First-principles data

- tetragonal Ta3AgAu (space group I4mm): r²SCAN unit cell volume (Z = 2) 175.2 Å³
- CoRhSi4 (space group I422): DFT-LDA conventional cell volume 153.4 Å³, number of formula units Z 2, volume per atom 12.79 Å³
- trigonal Li3Cu2Al4 (space group P-3m1): r²SCAN cell volume 121.1 Å³, number of atoms in the cell 9
- monoclinic Hf4SSe5Te2 (space group Pm): r2SCAN+rVV10 conventional cell volume (12 atoms) 315.8 Å³
- HfZrTa2O8 (space group Pm): PET-MAD-S 1.6 (machine-learned potential) unit cell volume 132.7 Å³, number of formula units Z 1, volume per atom 11.06 Å³
- MgHf2Zr (space group P4mm): DFT-LDA unit cell volume 84.59 Å³, number of formula units Z 1, volume per atom 21.15 Å³
- Cu3AsS4 (space group I-42m): r²SCAN unit cell volume (Z = 2) 289.9 Å³
- tetragonal Fe2Ru9Cu (space group P4/mmm): MACE-MPA-0 (machine-learned potential) unit cell volume (12 atoms) 160.2 Å³